First-principles data

Cu15Al4Sn (space group P4/mmm, No. 123) | r2SCAN | mean Bader charge (Cu) -0.44 e | mean Bader charge (Al) 1.59 e | mean Bader charge (Sn) 0.23 e
Cs5TlCl6 (space group C2/m, No. 12) | r²SCAN+rVV10 | mean Bader charge (Cs) 0.85 e | mean Bader charge (Tl) 0.73 e | mean Bader charge (Cl) -0.83 e
SrZnSnF6 (space group P312, No. 149) | r2SCAN | mean Bader charge (Sr) 1.71 e | mean Bader charge (Zn) 1.50 e | mean Bader charge (Sn) 1.68 e | mean Bader charge (F) -0.82 e
CaEu2V2O8 (space group R-3m) | r2SCAN | mean Bader charge (Ca) 1.68 e | mean Bader charge (Eu) 1.72 e | mean Bader charge (V) 2.20 e | mean Bader charge (O) -1.19 e
Tl3PuF7 (space group Cm, No. 8) | r²SCAN+U | mean Bader charge (Tl) 0.88 e | mean Bader charge (Pu) 2.76 e | mean Bader charge (F) -0.77 e
YAuSnS3 (space group Pnma, No. 62) | r2SCAN | mean Bader charge (Y) 2.03 e | mean Bader charge (Au) -0.05 e | mean Bader charge (Sn) 1.14 e | mean Bader charge (S) -1.04 e
C18H19NO2 (space group P-1, No. 2) | r²SCAN+rVV10 | mean Bader charge (C) 0.16 e | mean Bader charge (H) 0.04 e | mean Bader charge (O) -1.20 e | mean Bader charge (N) -1.26 e
PdAg2Au (space group F-43m, No. 216) | r2SCAN | mean Bader charge (Pd) -0.07 e | mean Bader charge (Ag) 0.17 e | mean Bader charge (Au) -0.27 e
CaBi(AsO4)2 (space group I-4, No. 82) | r2SCAN | mean Bader charge (Ca) 1.66 e | mean Bader charge (Bi) 2.29 e | mean Bader charge (As) 2.84 e | mean Bader charge (O) -1.20 e
SrMg3Ag (space group P21/m) | r2SCAN | mean Bader charge (Sr) 1.26 e | mean Bader charge (Mg) 0.44 e | mean Bader charge (Ag) -2.58 e
BaSbF7 (space group P-1) | r2SCAN | mean Bader charge (Ba) 1.77 e | mean Bader charge (Sb) 3.41 e | mean Bader charge (F) -0.74 e
Ni5Ir (space group Cmmm, No. 65) | r2SCAN | mean Bader charge (Ni) 0.11 e | mean Bader charge (Ir) -0.53 e
C14H17NO3S (space group P21) | r²SCAN+rVV10 | mean Bader charge (C) -0.02 e | mean Bader charge (H) 0.14 e | mean Bader charge (O) -1.41 e | mean Bader charge (N) -1.19 e | mean Bader charge (S) 3.39 e
Ba2Pd3CuSn4 (space group P-4m2) | r2SCAN | mean Bader charge (Ba) 1.28 e | mean Bader charge (Pd) -0.85 e | mean Bader charge (Cu) -0.29 e | mean Bader charge (Sn) 0.08 e
Hf2NbFe8Al (space group R3m, No. 160) | r2SCAN | mean Bader charge (Hf) 1.39 e | mean Bader charge (Nb) 0.82 e | mean Bader charge (Fe) -0.55 e | mean Bader charge (Al) 0.78 e
C13H7Cl2F4Hg2NO2 (space group P21, No. 4) | r²SCAN+rVV10 | mean Bader charge (F) -0.68 e
BaPt2Ga2 (space group Fddd, No. 70) | r2SCAN | mean Bader charge (Ba) 1.36 e | mean Bader charge (Pt) -1.11 e | mean Bader charge (Ga) 0.43 e
NbFeNi14 (space group P4/mmm) | r2SCAN | mean Bader charge (Nb) 1.24 e | mean Bader charge (Fe) 0.59 e | mean Bader charge (Ni) -0.13 e
AlSiAs3 (space group Pnma, No. 62) | r2SCAN | mean Bader charge (Al) 2.02 e | mean Bader charge (Si) 1.21 e | mean Bader charge (As) -1.07 e
La2Zn2I (space group R-3m, No. 166) | r²SCAN+rVV10 | mean Bader charge (La) 1.33 e | mean Bader charge (Zn) -0.89 e | mean Bader charge (I) -0.88 e
P2S7 (space group P21/c, No. 14) | r²SCAN+rVV10 | mean Bader charge (P) 1.61 e | mean Bader charge (S) -0.46 e
La4GaCBi (space group Cmcm, No. 63) | r2SCAN | mean Bader charge (La) 1.40 e | mean Bader charge (Ga) -1.92 e | mean Bader charge (C) -1.95 e | mean Bader charge (Bi) -1.75 e
Ca5Zn2Ga (space group I4/mcm) | r2SCAN | mean Bader charge (Ca) 1.26 e | mean Bader charge (Zn) -1.64 e | mean Bader charge (Ga) -2.99 e
FrCmS2 (space group R-3m) | r²SCAN+rVV10 | mean Bader charge (Fr) 0.79 e | mean Bader charge (Cm) 1.87 e | mean Bader charge (S) -1.33 e
RuRhPt2 (space group P4mm, No. 99) | r2SCAN | mean Bader charge (Ru) 0.31 e | mean Bader charge (Rh) 0.04 e | mean Bader charge (Pt) -0.18 e
Pb3TeO6 (space group R-3) | r2SCAN | mean Bader charge (Pb) 1.41 e | mean Bader charge (Te) 3.36 e | mean Bader charge (O) -1.26 e
CaCo5Si3 (space group Cmcm, No. 63) | r2SCAN | mean Bader charge (Ca) 1.42 e | mean Bader charge (Co) -0.33 e | mean Bader charge (Si) 0.08 e
CsErZnSe3 (space group Cmcm, No. 63) | r²SCAN+rVV10 | mean Bader charge (Cs) 0.81 e | mean Bader charge (Er) 1.90 e | mean Bader charge (Zn) 0.73 e | mean Bader charge (Se) -1.15 e
Rb3HoSc2S6 (space group C2/m) | r²SCAN+rVV10 | mean Bader charge (Rb) 0.79 e | mean Bader charge (Ho) 1.96 e | mean Bader charge (Sc) 1.90 e | mean Bader charge (S) -1.36 e
TiNi7 (space group P-6m2) | r2SCAN | mean Bader charge (Ti) 1.43 e | mean Bader charge (Ni) -0.20 e
BaTaV2O8 (space group P1, No. 1) | r²SCAN+U | mean Bader charge (Ba) 1.68 e | mean Bader charge (Ta) 3.04 e | mean Bader charge (V) 2.22 e | mean Bader charge (O) -1.15 e
Ag2SbTe5 (space group P-1, No. 2) | r²SCAN+rVV10 | mean Bader charge (Ag) 0.14 e | mean Bader charge (Sb) 0.37 e | mean Bader charge (Te) -0.13 e